Computed values

* Sn6GePb5 (P3m1): PET-OMat-S (machine-learned potential) volume of the conventional unit cell 460.3 Å³, number of formula units Z 1
* Ag2CrO4 (Pnma): DFT (LDA) unit cell volume (Z = 4) 353.1 Å³
* SnSc2Se4 (R-3m, No. 166): rVV10 cell volume V (hexagonal axes, Z = 3) 544.3 Å³, volume per atom 25.92 Å³
* zinc diarsenide (I4122, No. 98): r2SCAN+rVV10 unit cell volume 253.0 Å³, number of atoms in the cell 12
* RhNiSi4 (R-3m, No. 166): DFT (LDA) unit-cell volume (hexagonal axes, 18 atoms) 246.6 Å³
* Li4Na3AgS4 (P-43m): SevenNet-0 (machine-learned potential) unit cell volume (Z = 1) 235.1 Å³
* CsRb3S2 (P-4m2, No. 115): PET-OMat-S (machine-learned potential) conventional cell volume 250.7 Å³, number of formula units Z 1
* iron digermanide (I4/mcm, No. 140): DFT-HSE06 (remark: doubtful) unit cell volume (12 atoms) 180.2 Å³, volume per atom 15.02 Å³
* Cs2BiCu3F12 (R-3m): r2SCAN+U cell volume V (hexagonal axes, Z = 3) 922.3 Å³
* V8Ir (I4/mmm, No. 139): HSEsol unit cell volume 229.0 Å³, number of formula units Z 2
* Cd2YSi2 (I4/mmm, No. 139): MS1 cell volume (Z = 2) 205.7 Å³, volume per atom 20.57 Å³
* alpha-tungsten monoboride (I41/amd, No. 141): PBE+D3 unit-cell volume (16 atoms) 164.0 Å³